{"compound": "BIBO (bismuth triborate)", "method": "SevenNet-0 (machine-learned potential)", "remark": "doubtful: it relaxed to a cell whose proportions differ from the given one's by over 8%", "volume of the unit cell (20 atoms) [Å³]": 246.0}
{"compound": "C3 Ge1 Ti4", "space_group": "P-43m", "method": "PBE", "volume of the unit cell (Z = 1) [Å³]": 123.4, "volume per atom [Å³]": 15.42}
{"compound": "Sr3Ru2O7 (bilayer strontium ruthenate)", "space_group": "I4/mmm", "method": "PBE", "volume of the unit cell (24 atoms) [Å³]": 322.9}
{"compound": "Ac1 Na3 Np2 Te6", "space_group": "C2/m", "method": "r²SCAN+rVV10", "volume of the unit cell [Å³]": 814.3, "number of atoms in the cell": 24}